Al2MgS2Se2 [C2]; LDA; effective mass of electrons 0.39 m0